DFT results

Crystal & Case & Method & WF [eV] \\
\hline
beta-AlAu$_{2}$ (010) surface & top layer Au, then Al & r2SCAN & 4.60 \\